Simulation summary

Within EAM (force field), CoAu (#166) is found to have a conventional cell volume (hexagonal axes) of 84.92 Å³ and a number of atoms in the cell of 6. CsHS (#129) was studied in r²SCAN, where its conventional cell volume (Z = 2) equals 160.9 Å³.